Simulation summary

LiBO2 (I-42d) / PET-MAD, harmonic (on a structure that the potential relaxed and DFT didn't) / ratio of the lowest phonon gap's upper edge to its lower (1 if there is no gap) by a learned potential 1 / zero-point energy by a learned potential 112.9 meV per atom / vibrational entropy at 298 K by a learned potential 35.2 J/(mol K) / harmonic heat capacity at 298 K by a learned potential 53.6 J/(mol K); vs expt.: LiBO2 (P21/c): standard entropy 51.5 J/(mol K) (298.15 K), heat capacity 59.8 J/(mol K) (298.15 K)